First-principles data

Bi4Sb3Te (Pm) was studied in vdW-DF-cx, where its total magnetic moment equals 0.00 μB/formula unit.
rhombohedral CaLu2CF4 (R-3m) was studied in r²SCAN, where its total magnetic moment equals 0.00 μB/formula unit.
tetragonal CaAc2S4 (I-42d) was studied in r²SCAN, where its total magnetic moment equals 0.00 μB/formula unit.
Within r2SCAN+U+rVV10, monoclinic Ni2PdSnO5 (Pm) is found to have a total magnetic moment of 0.08 μB/formula unit.
Within r²SCAN, monoclinic MnInTiSe3 (P21/m) is found to have a total magnetic moment of 0.00 μB/formula unit.
TlCuMnBr6 (P312) was studied in r2SCAN+U+rVV10, where its total magnetic moment equals 5.15 μB/formula unit.
cubic SrVF6 (Fm-3m) was studied in r²SCAN, where its total magnetic moment equals 1.00 μB/formula unit.
Within r2SCAN+rVV10, CuAu-ordered InGaP2 (P-4m2) is found to have a total magnetic moment of 0.00 μB/formula unit.
Within r2SCAN+rVV10, Pd3Sn2Sb (Cmcm) is found to have a total magnetic moment of 0.00 μB/formula unit.
Within r²SCAN, orthorhombic CaTa6O12 (Imm2) is found to have a total magnetic moment of 0.00 μB/formula unit.
Within r2SCAN+rVV10, monoclinic Sb4Te5Se (Cm) is found to have a total magnetic moment of 0.00 μB/formula unit.
Within r²SCAN, orthorhombic YCuAs (Pnma) is found to have a total magnetic moment of 0.00 μB/formula unit.